Q: What does r2SCAN with HSE06 band edges give for a substitutional Li impurity at the Ca site in rhombohedral SrCaNF (R3m) (in the growth that favours it most) (remark: further charges may be stable)?
A: The formation energy (EF = Eg/2) is 1.04 eV.

Task: estimate the r2SCAN result for monoclinic Ca2Ni2Sn (C2/c).
Answer: density of states at the Fermi level 0.73 per eV per atom

Q: What does MS0 give for orthorhombic FrRb3TeSe (I212121)?
A: The alloy formation enthalpy from the P-4m2 parent compounds FrRb3Te2 and FrRb3Se2 is 5.847 meV per atom.

Q: What does r2SCAN shifted to the HSE06 gap give for triclinic AgMgPO4 (P-1)?
A: The long-wavelength refractive index is 1.75, the ε∞ is 3.07, the refractive index n (λ = 589 nm) is 1.77, the zero-frequency electronic birefringence Δn(0) is 0.033, the optical anisotropy Δn (589 nm) is 0.037 and the Abbe number Vd is 50.

Q: What does r2SCAN give for Cs2Na2ThO4 (C2/m)?
A: The distance to the convex hull is 0.0 meV per atom, the atomization energy per atom is 4.59 eV atom⁻¹, the ρ_calc is 5.39 g/cm^3 and the ΔEf with SOC is -2.282 eV atom⁻¹.

Task: estimate the r2SCAN result for CuAg4Zn4 (I4/mmm) (on the lattice of AuAg4Zn4).
Answer: average nearest-neighbor distance 2.712 Å and mean bond length between the Cu site and its 12 nearest neighbours 2.746 Å

Task: estimate the r2SCAN+U result for monoclinic dicobalt diphosphate (P21/c).
Answer: distance to the convex hull 0.0 meV per atom and ρ_calc 4.09 g/cm^3

Q: What does r2SCAN+rVV10 with HSE06 band edges give for a tetragonal Fe2B(101) contact on phase III KNO3(11-20) (remark: this method failed a lab check: a barrier's change between two metals on one substrate)?
A: The φBn is 0.82 eV and the φBp is 4.23 eV.